Task: estimate the r²SCAN result for Li2Ga2GeS6 [Fdd2, #43] (temperature: 300 K).
Answer: phononic part of the thermal conductivity 1.2 W m-1 K-1, isotopically pure lattice thermal conductivity 1.2 W m-1 K-1, lattice thermal conductivity of a polycrystal with 100 nm grains 1.0 W m-1 K-1, phononic thermal diffusivity 0.73 mm²/s, volumetric heat capacity at constant volume 1.69 MJ/(m³ K) and anharmonic linewidth/frequency (heat-capacity-weighted, %) 4.8

Q: What does r²SCAN give for NbMo14Cr [P4/mmm]?
A: The reflectance at 450 nm is 58 %, the reflectance at 550 nm is 61 %, the reflectance at 633 nm is 62 % and the reflectance at 650 nm is 62 %.

Task: estimate the r²SCAN+U and HSE06 result for GaVO3 [Cmcm, #63].
Answer: high-frequency dielectric constant ε∞ 4.48, ionic contribution to the dielectric constant 7.61, refractive index 2.12, birefringence Δn 0.073, sub-gap reflectivity R 0.128 and electronic polarizability αe 6.47 Å³ per formula unit

Q: What does r²SCAN+U give for Na2BaCoV2O8 [P-3]?
A: The cv at 298 K is 0.576 J g⁻¹ K⁻¹.

Task: estimate the r²SCAN + spin-orbit coupling result for Fr2NaRh3F12 [R-3m, #166].
Answer: valence-band spin splitting 0.00 meV, linear-in-k valence-band spin-splitting parameter 0.00 eV Å, conduction-band spin splitting 0.00 meV and linear spin-splitting coefficient of the conduction band 0.00 eV Å

Q: What does HSE give for hydrogen at an interstitial site in zinc-blende GaP [F-43m, #216]?
A: The metastable transition level ε(0/+) measured from the VBM is 1.62 eV, the metastable transition level ε(0/+) measured down from the CBM is 0.61 eV, the metastable transition level ε(-/0) measured from the VBM is 0.96 eV and the metastable transition level ε(-/0) measured down from the CBM is 1.28 eV.

Q: What does HSE give for MnCo2Sn [Fm-3m] (+3% uniaxial strain along [110])?
A: The computed bandgap is 0.00 eV.

Q: What does r²SCAN give for Ca2Ni3RuGe4 [P-4m2, #115]?
A: The formation enthalpy is -0.55 eV per atom.